Calculated properties

Crystal, Space group, System, Method, Remark, Result
ordered Ba0.25Sr0.75F2, #221, K-for-Ba substitution (K(Ba)), r²SCAN with HSE06 band edges, further charges may be stable, transition level above valence band (0/-1) 2.41 eV; transition level below conduction band (0/-1) 6.21 eV
Ca3Al2P4, C2/c, "P vacancy, site 8f at 0.16 0.09 0.94", r²SCAN with HSE06 band edges, -, transition level above valence band (+3/+2) 0.04 eV; transition level below conduction band (+3/+2) 1.89 eV; transition level above valence band (+2/+1) 0.18 eV; transition level below conduction band (+2/+1) 1.75 eV; transition level above valence band (+1/0) 1.40 eV; transition level below conduction band (+1/0) 0.53 eV
BaAgSb, #194, C-for-Sb substitution (C(Sb)), HSE06 hybrid DFT, -, transition level above valence band (0/-1) 0.00 eV; transition level below conduction band (0/-1) 0.51 eV
Na2PtH6, Fm-3m, interstitial Pt, HSE06 hybrid DFT, -, transition level above valence band (0/-1) 4.19 eV; transition level below conduction band (0/-1) 0.41 eV
Ba2SeS, R-3m, K on Ba's site, DD-RSH-CAM, further charges may be stable, transition level above valence band (+1/-1) 0.52 eV; transition level below conduction band (+1/-1) 3.07 eV
Cu2SiS3, #36, "antisite Si on the S sublattice (Si(S)), 4a site at (0, 0.34, 0.84)", HSE06 hybrid DFT, further charges may be stable, transition level above valence band (0/-1) 0.82 eV; transition level below conduction band (0/-1) 1.64 eV; transition level above valence band (-1/-2) 1.85 eV; transition level below conduction band (-1/-2) 0.61 eV
Hf2TeS6, #12, "S-site vacancy (V(S)), Wyckoff position 4i (0.49, 0, 0.74)", HSE06 hybrid DFT, -, transition level above valence band (+2/0) 0.76 eV; transition level below conduction band (+2/0) 1.00 eV; transition level above valence band (0/-1) 1.53 eV; transition level below conduction band (0/-1) 0.23 eV; transition level above valence band (-1/-2) 1.56 eV; transition level below conduction band (-1/-2) 0.19 eV
SrThBr6, #51, "Se-for-Br substitution (Se(Br)), Wyckoff position 4i (0.07, 0, 0.86)", r²SCAN+rVV10 with HSE06 band edges, -, transition level above valence band (+2/+1) 0.03 eV; transition level below conduction band (+2/+1) 3.78 eV; transition level above valence band (+1/0) 1.19 eV; transition level below conduction band (+1/0) 2.62 eV; transition level above valence band (0/-1) 1.52 eV; transition level below conduction band (0/-1) 2.29 eV
InSb2S4Cl, C2/m, "In on Sb's site, site 4i at 0.45 0 0.22", r²SCAN+rVV10 with HSE06 band edges, further charges may be stable, transition level above valence band (0/-2) 1.60 eV; transition level below conduction band (0/-2) 0.60 eV
Li4P2S6, #164, "Cl-for-S substitution (Cl(S)), Wyckoff position 6i (0.23, 0.77, 0.24)", DD-RSH-CAM, -, transition level above valence band (+1/0) 2.31 eV; transition level below conduction band (+1/0) 2.11 eV; transition level above valence band (0/-1) 2.33 eV; transition level below conduction band (0/-1) 2.09 eV
B1 MgO, -, defect pair of a Na-for-Mg substitution and a N-for-O substitution (Na(Mg)–N(O)), PBE0, N_O–Na_Mg(+4) may not be converged, transition level above valence band (+4/+3) 0.58 eV
tetragonal scheelite BiVO4, I41/a, O vacancy, r²SCAN with HSE06 band edges, further charges may be stable, transition level above valence band (+2/+1) 2.49 eV; transition level below conduction band (+2/+1) 0.80 eV